First-principles data

zinc-blende MgTe was studied in DFT (LDA), where its reciprocal of the direction-averaged inverse hole effective mass equals 0.396 m₀, its Hill-averaged shear modulus G_H equals 11.38 GPa, its modulus of elasticity (Hill average) equals 31.10 GPa, its elastic constant C11 equals 48.17 GPa and its elastic constant C12 equals 34.26 GPa.